Simulation summary

[r2SCAN] V₁₂PdPt₃ (Pmmm, orthorhombic): Bader partial charge averaged over V sites = 0.73 e, Bader partial charge averaged over Pd sites = -1.84 e, Bader partial charge averaged over Pt sites = -2.31 e
[r2SCAN+rVV10] Rb₂TlTeS (P2₁/m, monoclinic): Bader partial charge averaged over Rb sites = 0.79 e, Bader partial charge averaged over Tl sites = 0.37 e, Bader partial charge averaged over Te sites = -0.76 e, Bader partial charge averaged over S sites = -1.19 e
[r2SCAN] MgPdPtAl (F-43m, cubic): Bader partial charge averaged over Mg sites = 1.63 e, Bader partial charge averaged over Pd sites = -1.23 e, Bader partial charge averaged over Pt sites = -2.27 e, Bader partial charge averaged over Al sites = 1.87 e
[r2SCAN] Sr₂NiPdP₂ (P-6m2, hexagonal): Bader partial charge averaged over Sr sites = 1.41 e, Bader partial charge averaged over Ni sites = -0.21 e, Bader partial charge averaged over Pd sites = -0.57 e, Bader partial charge averaged over P sites = -1.02 e
[r2SCAN+rVV10] C₁₆H₁₂O₅S (P-1, triclinic): Bader partial charge averaged over C sites = 0.15 e, Bader partial charge averaged over H sites = 0.09 e, Bader partial charge averaged over O sites = -1.23 e, Bader partial charge averaged over S sites = 2.70 e
[r2SCAN] BaTeO4 (P21/c): Bader partial charge averaged over Ba sites = 1.68 e, Bader partial charge averaged over Te sites = 3.37 e, Bader partial charge averaged over O sites = -1.26 e
[r2SCAN] LiNb₃Rh₄Bi₄ (I-42m, tetragonal): Bader partial charge averaged over Li sites = 0.87 e, Bader partial charge averaged over Nb sites = 1.28 e, Bader partial charge averaged over Rh sites = -1.08 e, Bader partial charge averaged over Bi sites = -0.10 e
[r2SCAN] Ni2InSe3 (P-3m1): Bader partial charge averaged over Ni sites = 0.35 e, Bader partial charge averaged over In sites = 0.78 e, Bader partial charge averaged over Se sites = -0.49 e